DFT results

crystal, space group, theory, result
molybdenum chromium carbide (Mo3CrC3), Amm2, r2SCAN meta-GGA, conventional cell volume (Z = 10) 742.7 Å³; volume per atom 10.61 Å³
intermetallic PtAu2Cu9, P-3m1, DFT (PBEsol), unit cell volume (Z = 1) 150.8 Å³
β-Sn, I41/amd, r²SCAN+rVV10, unit cell volume 108.6 Å³; number of atoms in the cell 4; volume per atom 27.14 Å³
cesium copper bromide (CsCu2Br3), Cmcm, DFT (PBEsol), volume of the unit cell (Z = 4) 694.2 Å³; volume per atom 28.92 Å³
sodium niobium oxide (Na23Nb8O32), Cm, r2SCAN meta-GGA, cell volume 1557 Å³; number of atoms in the cell 126; volume per atom 12.36 Å³
intermetallic Ta2Ga3, P-1, PET-MAD-S 1.6 (machine-learned potential), cell volume V 81.45 Å³; number of formula units Z 1; volume per atom 16.29 Å³
LiUSiO5, Cc, HSE06 hybrid DFT, cell volume V 441.3 Å³; number of atoms in the cell 32; volume per atom 13.79 Å³
cesium palladium carbide (Cs2PdC2), P-3m1, r2SCAN meta-GGA, cell volume V (5 atoms) 148.0 Å³
Cs2AgSbF6, Fm-3m, r2SCAN meta-GGA, cell volume V 789.5 Å³; number of atoms in the cell 40
TlGeI3, Pnma, r²SCAN+rVV10, unit-cell volume 717.4 Å³; number of formula units Z 4
Sr3HfSn2O9, P4/mmm, DFT (PBEsol), volume of the unit cell (15 atoms) 203.0 Å³
LuMg2AlTe5, P-3m1, r²SCAN+rVV10, unit-cell volume (Z = 2) 535.7 Å³; volume per atom 29.76 Å³